- Ta-Mo compound TaMo3 [P4/mmm]: optB86b-vdW unit cell volume (4 atoms) 64.23 Å³
- iridium germanide IrGe [Pnma]: DFT (PBEsol) unit-cell volume (Z = 4) 123.5 Å³
- cobalt vanadium silicide Co2VSi3 [P-4m2]: PET-OMat-S (machine-learned potential) cell volume (6 atoms) 78.67 Å³
- MnSr2TeO6 [I4/m]: SevenNet-0 (machine-learned potential) (remark: not the ground state) unit-cell volume 269.0 Å³, number of formula units Z 2
- BaAc2O4 [R-3m]: DFT (r2SCAN) unit cell volume (hexagonal axes) 405.7 Å³, number of formula units Z 3
- cesium copper oxide Cs3CuO3 [P-1]: DFT (r2SCAN) unit-cell volume 319.1 Å³, number of formula units Z 2
- zirconium indium nitride Zr6In2N [Fm-3m]: PET-OMAD-S (machine-learned potential) cell volume V (Z = 4) 703.3 Å³
- half-Heusler ScPdSb [F-43m]: DFT (PBEsol) unit cell volume (12 atoms) 249.0 Å³
- K2CuF4 (potassium tetrafluorocuprate(II)) [I4/mmm]: DFT (r2SCAN) conventional cell volume 213.5 Å³, number of formula units Z 2
- cesium indium bromide CsIn4Br5 [I4/m]: vdW-DF3-opt2 cell volume 756.1 Å³, number of formula units Z 2
- sodium thorium antimonide Na2ThSb2 [P-3m1]: PBEsol+SOC unit cell volume (5 atoms) 154.5 Å³
- MgSn3 [Pm-3m]: PET-OMat-S (machine-learned potential) unit cell volume 105.4 Å³, number of formula units Z 1, volume per atom 26.34 Å³
- Mg3Si2O5(OH)4 [P31m]: r2SCAN+rVV10 cell volume 175.7 Å³, number of formula units Z 1
- barium strontium calcium oxide BaSrCa4O6 [C2/m]: DFT (PBEsol) volume of the conventional unit cell (Z = 2) 365.5 Å³
- rubidium strontium niobium oxide Rb2SrNb2O7 [Fmm2]: DFT (r2SCAN) unit cell volume (Z = 4) 726.7 Å³
- Ca-Re-Ru compound CaRe9Ru50 [Pm]: DFT (r2SCAN) cell volume 827.4 Å³, number of atoms in the cell 60, volume per atom 13.79 Å³
- Cd2MgSSe2 [P-3m1]: PET-MAD-S 1.6 (machine-learned potential) unit cell volume (6 atoms) 127.2 Å³
- Ta-Mo-W compound TaMoW6 [Cmmm]: hybrid DFT (HSE06) unit cell volume (16 atoms) 255.7 Å³
- C6H2N2S2 [P-1]: r2SCAN+rVV10 cell volume V 320.2 Å³, number of formula units Z 2
- cadmium mercury telluride Cd3HgTe4 [Cm]: PET-OMat-S (machine-learned potential) unit cell volume 584.3 Å³, number of atoms in the cell 16, volume per atom 36.52 Å³
- OsK2O2Br4 [I4/mmm]: r2SCAN+rVV10 unit cell volume 464.9 Å³, number of atoms in the cell 18
- cubic barium stannate [Pm-3m]: r2SCAN+rVV10 unit cell volume 69.85 Å³, number of formula units Z 1
- rubidium tantalum bromide Rb2TaBr6 [Fm-3m]: DFT-LDA volume of the unit cell (Z = 4) 1036 Å³, volume per atom 28.78 Å³
- Al (aluminum): MEAM (force field) cell volume 66.17 Å³, number of atoms in the cell 4
- yttrium bismuth oxide Y2Bi4O9 [C2/m]: DFT (r2SCAN) conventional cell volume 465.1 Å³, number of formula units Z 2
- gray selenium: r2SCAN+D3(BJ) (remark: doubtful: it relaxed to a cell whose proportions differ from the given one's by over 8%) cell volume 81.04 Å³, number of atoms in the cell 3, volume per atom 27.01 Å³
- α-Cs3Sb2Cl9 [P321]: r2SCAN+D3 unit-cell volume (Z = 1) 456.7 Å³
- Zr-Co-Al compound ZrCo2Al [I4/mmm]: HISS (remark: doubtful) volume of the unit cell (8 atoms) 121.7 Å³
- Mg2AsSbO6 [R-3]: DFT (r2SCAN) volume of the unit cell (hexagonal axes, 30 atoms) 352.1 Å³, volume per atom 11.74 Å³
- TiTeHI [R3m]: r2SCAN+D3(BJ) unit cell volume (hexagonal axes) 247.6 Å³, number of atoms in the cell 12, volume per atom 20.63 Å³
- η-Co2W4C: DFT (r2SCAN) unit cell volume 1425 Å³, number of formula units Z 16, volume per atom 12.72 Å³
- TiZrHf2N4Br4 [Fmm2]: MACE-MPA-0+D3(BJ) (machine-learned potential) conventional cell volume 971.0 Å³, number of formula units Z 4, volume per atom 20.23 Å³